{"compound": "hexagonal Ba3Pt2ZrO9", "space_group": "No. 194", "method": "r2SCAN meta-GGA", "remark": "without LO-TO splitting", "highest zone-center phonon [cm-1]": 810}